Within r2SCAN, SrTiGe3 [P63/mmc] is found to have a L* of 75, a CIELAB a* of -3, a b* value of 0.00 and a C* of 3.
Within r2SCAN, V2Ru [C2/m] is found to have a L* of 82, a CIELAB a* of 0.00, a b* value of -2 and a C* of 2.
Within r2SCAN, Sr2Ni3CuSi2 [P3m1] is found to have a L* of 75, a CIELAB a* of 2, a b* value of 3 and a C* of 3.
NiGeAs [Pmn21] was studied in r2SCAN, where its L* equals 79, its CIELAB a* equals 0.00, its b* value equals -2 and its C* equals 2.
KAu4Sn6 [Fddd] was studied in r2SCAN, where its L* equals 84, its CIELAB a* equals 1, its b* value equals 3 and its C* equals 3.
Within r2SCAN, CaHfZrIr2 [I-4m2] is found to have a L* of 71, a CIELAB a* of -1, a b* value of 1 and a C* of 2.
Within r2SCAN, Zr4CNS2 [P-3m1] is found to have a L* of 77, a CIELAB a* of 0.00, a b* value of 8 and a C* of 8.
Within r2SCAN+rVV10, TlSn2Br6 [C2/m] is found to have a L* of 49, a CIELAB a* of 17, a b* value of 13 and a C* of 21.
Y3Pd3Al8 [Immm] was studied in r2SCAN, where its L* equals 79, its CIELAB a* equals 3, its b* value equals 3 and its C* equals 4.
Within r2SCAN, SrPt3 [R-3m] is found to have a L* of 83, a CIELAB a* of -1, a b* value of 5 and a C* of 5.
La2Pd6P [R-3m] was studied in r2SCAN, where its L* equals 74, its CIELAB a* equals -2, its b* value equals 1 and its C* equals 2.
ordered ZnGa0.5Al0.5 [P4/mmm] was studied in r2SCAN, where its L* equals 94, its CIELAB a* equals -2, its b* value equals -1 and its C* equals 3.
Sc3Rh5 [Cmmm] was studied in r2SCAN, where its L* equals 77, its CIELAB a* equals 2, its b* value equals 4 and its C* equals 4.
ThAs [Fm-3m] was studied in r2SCAN+rVV10, where its L* equals 53, its CIELAB a* equals 3, its b* value equals -12 and its C* equals 12.
Nb6WRh [I4/mmm] was studied in r2SCAN, where its L* equals 84, its CIELAB a* equals 1, its b* value equals 4 and its C* equals 4.
Within r2SCAN, Nb2Pt9Zn [P4/mmm] is found to have a L* of 82, a CIELAB a* of -2, a b* value of -2 and a C* of 3.
Zn2Sn [Cmcm] was studied in r2SCAN, where its L* equals 93, its CIELAB a* equals 0.00, its b* value equals 0.00 and its C* equals 0.00.
Within r2SCAN, Th2Zn17 [R-3m] is found to have a L* of 86, a CIELAB a* of -2, a b* value of 1 and a C* of 2.
Within r2SCAN, LaZn2Al5 [Immm] is found to have a L* of 85, a CIELAB a* of 0.00, a b* value of -2 and a C* of 2.
La2ScIr4Sb3 [P-4m2] was studied in r2SCAN, where its L* equals 72, its CIELAB a* equals -2, its b* value equals -3 and its C* equals 3.
LaPd6As4 [P-6m2] was studied in r2SCAN, where its L* equals 72, its CIELAB a* equals 5, its b* value equals 1 and its C* equals 5.
Hf4Pd7Ga6 [Im-3m] was studied in r2SCAN, where its L* equals 73, its CIELAB a* equals 0.00, its b* value equals -1 and its C* equals 1.
MgRuIn2 [Cmcm] was studied in r2SCAN, where its L* equals 75, its CIELAB a* equals 7, its b* value equals 4 and its C* equals 7.
Ca3YZn4 [P4/mmm] was studied in r2SCAN, where its L* equals 75, its CIELAB a* equals 2, its b* value equals -6 and its C* equals 6.